DFT results

| formula | symmetry | theory | remark | result |
|---|---|---|---|---|
| rhombohedral Ca2La2Rh3 | R-3m | r²SCAN | - | La quadrupolar coupling magnitude 22.9 MHz; frequency of the uppermost La NQR line 4.91 MHz |
| baddeleyite-structured ZrO2(−111) with a Cr(110) overlayer | - | r2SCAN+rVV10 | this method failed a lab check: a work of adhesion's change between two substrates | W_sep 2.08 J/m²; min(W_sep, 2γ_metal) 2.08 J/m²; equilibrium contact angle 110 ° |
| Co2MnGe | P4/mmm | r²SCAN | - | electronic DOS at the Fermi energy 0.32 per eV per atom |
| monoclinic Ba2CuFe2F14 | C2/c | HSE06 | - | magnitude of the largest Fe magnetic moment within atomic spheres 3.66 μB; magnitude of the largest Cu magnetic moment within atomic spheres 1.24 μB; magnitude of the largest F magnetic moment within atomic spheres 0.14 μB |
| tetragonal LaNiBi2 | P4/nmm | r2SCAN+rVV10 | - | V/N 25.9 A^3/atom |
| tetragonal Y3O3TeCl | P4/nmm | HSE06 | - | theoretical min. direct gap 2.98 eV; theoretical band gap with SOC 1.67 eV |
| tetragonal SrPbHg2F8 | I-4m2 | r²SCAN | - | V/N 15.4 A^3/atom |
| orthorhombic Yb3Ga8 | Immm | r²SCAN | - | D_calc 8.05 g cm⁻³ |